{"compound": "orthorhombic CuAl", "space_group": "Pmmn, no. 59", "method": "EAM (force field)", "remark": "doubtful: it relaxed to a cell whose proportions differ from the given one's by over 8%", "unit cell volume (Z = 2) [Å³]": 58.09}